DFT (r2SCAN) predicts that lorenzenite (Na2Ti2Si2O9) has a volume of the unit cell (60 atoms) of 658.2 Å³.
DFT (r2SCAN) predicts that ZrNbMn (No. 107) has a volume of the unit cell (Z = 2) of 111.5 Å³ and a volume per atom of 18.58 Å³.
MACE-MPA-0 (machine-learned potential) gives YZrSbO6 (No. 162) a volume of the unit cell (Z = 2) of 252.8 Å³.
MACE-MPA-0 (machine-learned potential) gives HfCrPt6 (P4/mmm) a volume of the unit cell of 126.6 Å³ and a number of formula units Z of 1.
r2SCAN+D3(BJ) predicts that Sc2CI2 (P-3m1) has a volume of the unit cell (5 atoms) of 115.7 Å³.
DFT (r2SCAN) gives Sc3ZnN (No. 221) a volume of the unit cell (Z = 1) of 84.45 Å³.
mBEEF gives NaMg3CdP3 (No. 25) a volume of the unit cell of 181.7 Å³ and a number of formula units Z of 1.
AM05 gives CaTe (No. 194) a volume of the unit cell of 128.4 Å³ and a number of atoms in the cell of 4.
r2SCAN+rVV10 gives Mg2Cd2TeSe3 (C2) a volume of the unit cell (16 atoms) of 459.8 Å³.
hybrid DFT (HSE06) gives HfZrAu4Cu2Zn4 (No. 12) a volume of the unit cell of 398.1 Å³ and a number of formula units Z of 2.
DFT-PBE predicts that cubic GaP has a volume of the unit cell of 167.3 Å³ and a number of atoms in the cell of 8.
r2SCAN-L gives ScPtCo2 (No. 123) a volume of the unit cell of 56.99 Å³ and a number of atoms in the cell of 4.
SevenNet-l3i5 (machine-learned potential) predicts that AuMn (Pm-3m) (remark: not the ground state) has a volume of the unit cell (2 atoms) of 33.65 Å³.
r2SCAN+rVV10 predicts that ThRh3Ga2 (No. 191) has a volume of the unit cell (6 atoms) of 101.9 Å³.
DFT (LDA) gives rock salt NaCl (No. 225) a volume of the unit cell of 162.9 Å³ and a number of atoms in the cell of 8.
hybrid DFT (HSE06) predicts that Ta2MnFeIr2Al2 (No. 115) has a volume of the unit cell of 112.7 Å³ and a number of formula units Z of 1.
optB88-vdW predicts that α-Ta2C (P-3m1) has a volume of the unit cell of 41.67 Å³ and a number of formula units Z of 1.
DFT (r2SCAN) predicts that La7Ge3 (No. 186) has a volume of the unit cell (Z = 2) of 643.6 Å³ and a volume per atom of 32.18 Å³.
optB88-vdW predicts that ScTi2Al4 (No. 139) has a volume of the unit cell of 245.3 Å³ and a number of atoms in the cell of 14.
PBEsol+D3(BJ) gives wurtzite AlP a volume of the unit cell of 80.20 Å³ and a number of formula units Z of 2.
r2SCAN+rVV10 predicts that Zr4RhAs (No. 97) has a volume of the unit cell of 234.4 Å³, a number of formula units Z of 2 and a volume per atom of 19.53 Å³.
r2SCAN+rVV10 gives monoclinic InSe a volume of the unit cell of 213.9 Å³ and a number of formula units Z of 4.
DFT-PBEsol predicts that Ce2MnRuSi2 (P-4m2) has a volume of the unit cell of 111.9 Å³, a number of formula units Z of 1 and a volume per atom of 18.65 Å³.
DFT (r2SCAN) predicts that Zr4RuSi4 (No. 12) has a volume of the unit cell of 308.8 Å³ and a number of formula units Z of 2.